Simulation summary

When an O-site vacancy in WO(P2O7) (C2/m) (8j site at (0.11, 0.26, 0.11), most favorable growth conditions for the defect) is calculated with r2SCAN+rVV10 with HSE06 band edges (remark: further charges may be stable), the defect formation energy with EF halfway between the VBM and CBM is -0.65 eV. When a Mg atom occupying an Al lattice site in rhombohedral AlF3 (Δμ at the growth limit of lowest defect ΔHf) is calculated with r2SCAN with HSE06 band edges (remark: further charges may be stable), the defect formation energy with EF halfway between the VBM and CBM is -0.98 eV. We ran r2SCAN+rVV10 with HSE06 band edges on a Ho atom occupying a Cd lattice site in ordered CdSe0.25S0.75 (Pmn2_1) (Wyck. 2a, frac. coords. 0 0.16 0, most defect-favoring growth limit) and found that its defect formation energy with EF halfway between the VBM and CBM is 0.34 eV. When an Al atom occupying a Si lattice site in wadeite (K2ZrSi3O9) (Δμ at the growth limit of lowest defect ΔHf) is calculated with r2SCAN with HSE06 band edges (remark: further charges may be stable), the defect formation energy with EF halfway between the VBM and CBM is 0.35 eV. When an interstitial H atom in Pb6B10O21 (P-1) (Δμ at the growth limit of lowest defect ΔHf) is calculated with r2SCAN with HSE06 band edges, the defect formation energy with EF halfway between the VBM and CBM is 0.95 eV. When a Eu atom occupying a Ca lattice site in SrCaSi (Pnma) (Δμ at the growth limit of lowest defect ΔHf) is calculated with r2SCAN with HSE06 band edges, the defect formation energy with EF halfway between the VBM and CBM is -0.04 eV. When O vacancy in C2H4K2N2O5 (P21/c) (site 4e at 0.27 0.54 0.21, in equilibrium with the phases into which the crystal would decompose) is calculated with r2SCAN+rVV10 with HSE06 band edges (remark: Its formation energy is below zero at every Fermi level, so either the crystal takes up this defect in bulk, or a competing phase that would limit it isn't listed), the defect formation energy with EF halfway between the VBM and CBM is -1.17 eV. We ran r2SCAN with HSE06 band edges on a N-site vacancy in ordered Sc0.25Ga0.75N (Cm) (Wyck. 2a, frac. coords. 0.06 0 0.71, most defect-favoring growth limit) (remark: further charges may be stable) and found that its defect formation energy with EF halfway between the VBM and CBM is 1.11 eV. When a Sc-site vacancy in Sc11Nb3O24 (P1) (Wyck. 1a, frac. coords. 0.02 0.8 0.68, most defect-favoring growth limit) is calculated with r2SCAN with HSE06 band edges, the defect formation energy with EF halfway between the VBM and CBM is 2.43 eV. When a Si atom occupying an Al lattice site in ordered AgGa0.5Al0.5Te2 (I-4) (Δμ at the growth limit of lowest defect ΔHf) is calculated with r2SCAN+rVV10 with HSE06 band edges (remark: further charges may be stable), the defect formation energy with EF halfway between the VBM and CBM is 0.70 eV. When an Ag antisite on the Ca site in CaAgScS3 (P2_1/m) (Δμ at the growth limit of lowest defect ΔHf) is calculated with r2SCAN with HSE06 band edges, the defect formation energy with EF halfway between the VBM and CBM is -0.05 eV. We ran r2SCAN with HSE06 band edges on Cl on O's site in beta-Ca2SiO4 (P21/c) (site 4e at 0.15 0.17 0.14, in the growth that favours it most) and found that its defect formation energy with EF halfway between the VBM and CBM is 1.51 eV. When a K atom occupying a Si lattice site in alpha-Si3N4 (P31c) (Wyckoff 6c, x = 0.08, y = 0.51, z = 0, in the chemical potential limit that most favors the defect) is calculated with r2SCAN with HSE06 band edges (remark: further charges may be stable), the defect formation energy with EF halfway between the VBM and CBM is 5.95 eV. We ran r2SCAN with HSE06 band edges on a P atom occupying a S lattice site in CuNbS3 (Pnma) (Wyckoff 4c, x = 0.28, y = 0.25, z = 0.4, in the chemical potential limit that most favors the defect) and found that its defect formation energy with EF halfway between the VBM and CBM is 2.09 eV. When a Mg atom occupying an Al lattice site in Sr2YAlTe5 (Cmc2_1) (Δμ at the growth limit of lowest defect ΔHf) is calculated with r2SCAN+rVV10 with HSE06 band edges, the defect formation energy with EF halfway between the VBM and CBM is 0.12 eV. We ran r2SCAN with HSE06 band edges on a Cr atom occupying a Zn lattice site in wolframite-type ZnWO4 (Δμ at the growth limit of lowest defect ΔHf) (remark: further charges may be stable) and found that its defect formation energy with EF halfway between the VBM and CBM is -0.91 eV.